{"compound": "potassium platinum selenide KPt2Se3", "space_group": "R-3m, #166", "method": "r²SCAN+rVV10", "unit cell volume (hexagonal axes, Z = 6) [Å³]": 895.7}
{"compound": "Ca2PtSi3", "space_group": "P6/mmm", "method": "r²SCAN", "unit cell volume (12 atoms) [Å³]": 247.0}